crystal & symmetry & system & method & result \\
\hline
monoclinic Ca$_{2}$Zr$_{3}$O$_{8}$ & No. 12 & p-type transport & r2SCAN + spin-orbit coupling & highest power factor over relaxation time (300 K) 24 ×10¹⁰ W/(m K² s); highest power factor over relaxation time (600 K) 32 ×10¹⁰ W/(m K² s); highest power factor over relaxation time (900 K) 33 ×10¹⁰ W/(m K² s) \\
C13H13NO3S & P21 & - & r2SCAN+rVV10 & electron density of states mass 11 m_e; effective density of conduction states at 300 K 9.2e+20 per cm³; distance to the next conduction band 0.00 eV; hole mass 13 m_e; hole density of states mass 8.1 m_e; effective density of valence states at 300 K 5.8e+20 per cm³ \\
Al4Cr2O9 & P-3c1 & - & DFT-HSE06 & sizes of the largest moments within atomic spheres (Cr) 2.43 μB \\
monoclinic AgCu$_{3}$F$_{9}$ & No. 4 & - & r2SCAN+U & energy above hull 49 meV/atom; density 5.00 g/cm³ \\